r2SCAN meta-GGA run on PdMo₄Ti₅ (P4/mmm) finished: plasma frequency = 5.07 eV, rms Fermi velocity = 3.41 ×10⁵ m/s, resistivity times mean free path = 7.21 ×10⁻¹⁶ Ω m², lowest plasma frequency = 3.33 eV, highest plasma frequency = 5.74 eV, resistivity times mean free path along best axis = 5.71 ×10⁻¹⁶ Ω m²